KMgSb (space group P4/nmm)
functional: LDA
volume of the unit cell: 177.9 Å³
number of atoms in the cell: 6
volume per atom: 29.64 Å³

Rb2Sn2O3 (space group R-3m)
functional: r2SCAN
volume of the unit cell (hexagonal axes): 489.1 Å³
number of formula units Z: 3
volume per atom: 23.29 Å³

Ni3Cd (space group Pmm2)
functional: LDA
volume of the unit cell: 47.91 Å³
number of formula units Z: 1

ZnIn2GeN4 (space group I-42m)
functional: PBEsol
volume of the unit cell: 213.0 Å³
number of formula units Z: 2

HfPdGe (space group F-43m)
functional: PBEsol
volume of the unit cell (12 atoms): 222.4 Å³

LaPdSiGe (space group Amm2)
functional: r2SCAN
volume of the unit cell (16 atoms): 326.9 Å³

LiN (space group Immm)
functional: r2SCAN
volume of the unit cell (Z = 8): 146.4 Å³

Sc5PSe4 (space group I4/m)
functional: PBEsol
volume of the unit cell (Z = 2): 388.8 Å³

Mn4Rh2PdPt (space group I4/mmm)
functional: r2SCAN
volume of the unit cell (Z = 2): 228.0 Å³

Zr5Sb4 (space group P6_3/mcm)
functional: PET-OMAD-S (machine-learned potential)
volume of the unit cell (Z = 2): 387.2 Å³

Ca2IrB (space group R3m)
functional: optB86b-vdW
volume of the unit cell (hexagonal axes): 266.4 Å³
number of formula units Z: 3
volume per atom: 22.20 Å³

Li3Ca4IrN4 (space group Cmmm)
functional: PBEsol
volume of the unit cell (Z = 2): 368.9 Å³